Calculated properties

Q: What does DFT-HSE06 give for Li5BSe4 (Pmmn)?
A: The calculated least direct gap is 3.65 eV and the calculated band gap with spin-orbit coupling is 3.52 eV.

Task: estimate the DFT-HSE06 result for Ge2B2O7 (C2, No. 5).
Answer: calculated least direct gap 6.64 eV

Task: estimate the DFT-HSE06 result for sodium ruthenium niobium oxide (Na2RuNbO6) (P2_1/c, No. 14).
Answer: calculated least direct gap 1.46 eV

Task: estimate the DFT-HSE06 result for BaSrCa2Sb2O (I4mm).
Answer: calculated least direct gap 1.20 eV, calculated band gap with spin-orbit coupling 0.98 eV and calculated least direct gap with spin-orbit coupling 0.98 eV

Task: estimate the DFT-HSE06 result for C21H16NOP (P-1, No. 2).
Answer: calculated least direct gap 3.40 eV and calculated band gap with spin-orbit coupling 3.37 eV

Q: What does r2SCAN+U+rVV10 give for thallium manganese iron bromide (TlMnFe2Br8) (Cm, No. 8)?
A: The calculated least direct gap is 1.08 eV and the calculated band gap with spin-orbit coupling is 1.08 eV.

Task: estimate the r2SCAN+U result for MgVBO4 (Cmcm, No. 63).
Answer: calculated least direct gap 1.73 eV

Task: estimate the DFT-HSE06 result for potassium rhodium fluoride (KRhF5) (Imma, No. 74).
Answer: calculated least direct gap 2.73 eV

Q: What does GW (G0W0@r2SCAN) give for β-Al2TiO5 (Cmcm)?
A: The calculated least direct gap is 5.96 eV, the quasiparticle weight at valence top is 0.78 and the quasiparticle weight at conduction bottom is 0.75.

Task: estimate the DFT-HSE06 result for C7H4OBr2 (P2_1/m, No. 11).
Answer: calculated least direct gap 2.94 eV and calculated band gap with spin-orbit coupling 2.52 eV

Q: What does DFT-HSE06 give for MgCdGe2P4 (I-4, No. 82)?
A: The calculated least direct gap is 2.15 eV.

Q: What does DFT-HSE06 give for U(C2O4)2·2H2O (C2/c, No. 15)?
A: The calculated least direct gap is 3.17 eV.